{"formula": "Cd3Se2Te", "sg": "P-3m1", "xc": "PBEsol", "electronic density of states near the Fermi level (within about 0.2 eV) [states/eV per atom]": 0.248, "isotropic shear modulus μ (Hill approximation) [GPa]": 27.54, "Hill-averaged Young's modulus [GPa]": 72.51, "elastic modulus C11 [GPa]": 99.12, "elastic modulus C12 [GPa]": 47.21, "elastic modulus C13 [GPa]": 50.17}
{"formula": "TiRu2Al", "sg": "Fm-3m", "case": "on the lattice of TiNi2Al", "xc": "r²SCAN", "electronic density of states near the Fermi level (within about 0.2 eV) [states/eV per atom]": 0.781, "mean Fermi velocity ⟨vF⟩ [10⁵ m/s]": 3.775, "free-carrier plasma energy averaged over all directions [eV]": 5.385, "direction-averaged ρλ [10⁻¹⁶ Ω m²]": 7.454}
{"formula": "Ga₃PN₂", "sg": "I4̄m2, No. 119", "xc": "PBEsol", "remark": "doubtful", "electronic density of states near the Fermi level (within about 0.2 eV) [states/eV per atom]": 0.021}
{"formula": "Nb₂BAs", "sg": "P6₃/mmc, No. 194", "xc": "PW91", "electronic density of states near the Fermi level (within about 0.2 eV) [states/eV per atom]": 0.294}
{"formula": "VNbCN", "sg": "Pmm2, No. 25", "xc": "PBEsol", "electronic density of states near the Fermi level (within about 0.2 eV) [states/eV per atom]": 0.685, "mean Fermi velocity ⟨vF⟩ [10⁵ m/s]": 2.768, "isotropic shear modulus μ (Hill approximation) [GPa]": 179.2, "Hill-averaged Young's modulus [GPa]": 451.7, "free-carrier plasma energy averaged over all directions [eV]": 4.247, "direction-averaged ρλ [10⁻¹⁶ Ω m²]": 9.046}
{"formula": "C54 titanium disilicide", "sg": "Fddd, No. 70", "case": "(001) in-plane biaxial strain of +1%", "experiment": "unstrained TiSi2 (Fddd): plasma energy 4.2 eV (optical)", "xc": "r²SCAN", "electronic density of states near the Fermi level (within about 0.2 eV) [states/eV per atom]": 0.343, "free-carrier plasma energy averaged over all directions [eV]": 5.228, "direction-averaged ρλ [10⁻¹⁶ Ω m²]": 12.59, "energy difference ΔE with respect to the unstrained lattice [meV atom⁻¹]": 2.896, "direction-averaged in-plane stress σip (positive for tension) [GPa]": 3.279}
{"formula": "hexagonal silver oxide", "sg": "P3̄m1, No. 164", "xc": "rSCAN", "electronic density of states near the Fermi level (within about 0.2 eV) [states/eV per atom]": 0.608, "mean Fermi velocity ⟨vF⟩ [10⁵ m/s]": 3.762}
{"formula": "Mg₃InC", "sg": "Pm3̄m, No. 221", "xc": "PBEsol", "electronic density of states near the Fermi level (within about 0.2 eV) [states/eV per atom]": 0.320, "isotropic shear modulus μ (Hill approximation) [GPa]": 42.17, "Hill-averaged Young's modulus [GPa]": 104.1, "elastic modulus C11 [GPa]": 120.5, "elastic modulus C12 [GPa]": 37.63, "elastic modulus C44 [GPa]": 42.66}
{"formula": "SrZn₂Sb₂", "sg": "P3̄m1, No. 164", "case": "fixed CaZn₂Sb₂ cell", "xc": "WC", "remark": "doubtful", "electronic density of states near the Fermi level (within about 0.2 eV) [states/eV per atom]": 0.045}
{"formula": "NiAs-type chromium antimonide (112̄0) surface", "case": "7.9 Å thick", "xc": "PBEsol", "electronic density of states near the Fermi level (within about 0.2 eV) [states/eV per atom]": 0.615, "spin polarization around the Fermi energy [%]": 51.80, "maximum local spin moment [μ_B]": 3.243}
{"formula": "TiRuCN", "sg": "P3m1, No. 156", "case": "fixed TiNbCN cell", "xc": "PBE", "electronic density of states near the Fermi level (within about 0.2 eV) [states/eV per atom]": 0.477, "mean Fermi velocity ⟨vF⟩ [10⁵ m/s]": 3.276}
{"formula": "Mg2La", "sg": "Fd-3m", "xc": "PBEsol", "electronic density of states near the Fermi level (within about 0.2 eV) [states/eV per atom]": 0.930, "free-carrier plasma energy averaged over all directions [eV]": 3.534, "direction-averaged ρλ [10⁻¹⁶ Ω m²]": 15.29}
{"formula": "VAsBr", "case": "sheet, two layers, parallel, As over Br", "xc": "LDA", "electronic density of states near the Fermi level (within about 0.2 eV) [states/eV per atom]": 0.987, "spin polarization around the Fermi energy [%]": -17.28, "maximum local spin moment [μ_B]": 0.496}
{"formula": "RuIrCuPt", "sg": "P4mm, No. 99", "xc": "PBE", "electronic density of states near the Fermi level (within about 0.2 eV) [states/eV per atom]": 0.741}
{"formula": "MoP", "sg": "P-6m2", "case": "at 8 GPa", "xc": "LDA", "electronic density of states near the Fermi level (within about 0.2 eV) [states/eV per atom]": 0.349, "mean Fermi velocity ⟨vF⟩ [10⁵ m/s]": 6.813}
{"formula": "TiAgGa₂", "sg": "P3m1, No. 156", "xc": "PBEsol", "electronic density of states near the Fermi level (within about 0.2 eV) [states/eV per atom]": 0.832, "free-carrier plasma energy averaged over all directions [eV]": 3.643, "ab-plane unscreened plasma frequency [eV]": 3.975, "Drude ħω_p (c-axis component) [eV]": 2.865, "direction-averaged ρλ [10⁻¹⁶ Ω m²]": 12.83, "basal-plane resistivity scaling figure of merit (ρ0λ) [10⁻¹⁶ Ω m²]": 11.26}
{"formula": "TiMoNH (112̄0) surface", "sg": "R3m, No. 160", "case": "7.4 Å thick", "xc": "PBE", "electronic density of states near the Fermi level (within about 0.2 eV) [states/eV per atom]": 0.595}
{"formula": "W₂Ni", "sg": "Fm3̄m, No. 225", "xc": "LDA", "electronic density of states near the Fermi level (within about 0.2 eV) [states/eV per atom]": 1.216, "mean Fermi velocity ⟨vF⟩ [10⁵ m/s]": 4.005, "elastic modulus C11 [GPa]": 314.3, "elastic modulus C12 [GPa]": 244.7, "elastic modulus C44 [GPa]": -67.84}
{"formula": "NiAuSn₈", "sg": "C222, No. 21", "case": "(001) in-plane biaxial strain of -2%", "xc": "LDA", "remark": "doubtful", "electronic density of states near the Fermi level (within about 0.2 eV) [states/eV per atom]": 0.370, "energy difference ΔE with respect to the unstrained lattice [meV atom⁻¹]": 9.395}
{"formula": "rock-salt LaS", "sg": "Fm-3m", "case": "+2% biaxial strain in the (001) plane", "xc": "rev-vdW-DF2", "electronic density of states near the Fermi level (within about 0.2 eV) [states/eV per atom]": 0.612, "mean Fermi velocity ⟨vF⟩ [10⁵ m/s]": 6.510, "free-carrier plasma energy averaged over all directions [eV]": 5.530, "ab-plane unscreened plasma frequency [eV]": 5.447, "Drude ħω_p (c-axis component) [eV]": 5.693, "direction-averaged ρλ [10⁻¹⁶ Ω m²]": 11.53}
{"formula": "D022 TaAl3", "sg": "I4/mmm", "case": "-1.2% biaxial strain in the (110) plane", "xc": "PBEsol", "electronic density of states near the Fermi level (within about 0.2 eV) [states/eV per atom]": 0.147, "direction-averaged ρλ [10⁻¹⁶ Ω m²]": 53.49, "energy difference ΔE with respect to the unstrained lattice [meV atom⁻¹]": 5.042, "direction-averaged in-plane stress σip (positive for tension) [GPa]": -4.449, "mean Fermi velocity ⟨vF⟩ [10⁵ m/s]": 3.489}
{"formula": "MoTaCN", "sg": "P3m1, No. 156", "xc": "PBEsol", "electronic density of states near the Fermi level (within about 0.2 eV) [states/eV per atom]": 0.400, "mean Fermi velocity ⟨vF⟩ [10⁵ m/s]": 3.305, "free-carrier plasma energy averaged over all directions [eV]": 3.752, "ab-plane unscreened plasma frequency [eV]": 3.801, "Drude ħω_p (c-axis component) [eV]": 3.651, "direction-averaged ρλ [10⁻¹⁶ Ω m²]": 13.87}
{"formula": "Ga2PSb", "sg": "R-3m", "xc": "PBEsol", "electronic density of states near the Fermi level (within about 0.2 eV) [states/eV per atom]": 0.427, "mean Fermi velocity ⟨vF⟩ [10⁵ m/s]": 9.427, "free-carrier plasma energy averaged over all directions [eV]": 7.860, "ab-plane unscreened plasma frequency [eV]": 8.010, "Drude ħω_p (c-axis component) [eV]": 7.553, "direction-averaged ρλ [10⁻¹⁶ Ω m²]": 8.814}
{"formula": "B2 ruthenium aluminide", "xc": "optB86b-vdW", "electronic density of states near the Fermi level (within about 0.2 eV) [states/eV per atom]": 0.799, "mean Fermi velocity ⟨vF⟩ [10⁵ m/s]": 5.532, "free-carrier plasma energy averaged over all directions [eV]": 7.779, "direction-averaged ρλ [10⁻¹⁶ Ω m²]": 5.576}